DFT results

Ca2Al3 (Fdd2) was studied in r2SCAN, where its worst-axis resistivity scaling figure of merit ρ_0 × λ equals 38.2 ×10⁻¹⁶ Ω m². Sc3AgAl3Si2 (P-62m) was studied in r2SCAN, where its worst-axis resistivity scaling figure of merit ρ_0 × λ equals 35.1 ×10⁻¹⁶ Ω m².